Simulation summary

DFT-r2SCAN gives amorphous Fe57B22Ni14Si7 (remark: a learned potential made the glass) a specific heat capacity in the harmonic approximation at 100 K of 0.230 J/g·K, a specific heat capacity in the harmonic approximation at 150 K of 0.336 J/g·K, a specific heat capacity in the harmonic approximation at 200 K of 0.403 J/g·K, a specific heat capacity in the harmonic approximation at 250 K of 0.446 J/g·K, a specific heat capacity in the harmonic approximation at 300 K of 0.475 J/g·K and a specific heat capacity in the harmonic approximation at 400 K of 0.508 J/g·K.

r2SCAN+rVV10 gives P21/c Ca3WO6(10-1) on Fm-3m MgSe(100) a separation work of 1.06 J/m², a minimum atom–atom distance between film and substrate of 1.92 Å and an interface dipole of 0.29 eV.

r2SCAN + spin-orbit coupling gives calcium hafnium oxide (P4mm) an energy separation of the spin-split valence bands of 0.00 meV, a conduction-band spin splitting Δ_c of 0.00 meV and a k-linear conduction-band spin-splitting coefficient of 0.09 eV Å.

r2SCAN+U predicts that Tutton salt Rb₂Mn(SO₄)₂·6H₂O has a H–O nearest-neighbor distance of 0.98 Å, a S–O nearest-neighbor distance of 1.48 Å, a Mn–O nearest-neighbor distance of 2.14 Å and a Rb–O nearest-neighbor distance of 2.87 Å.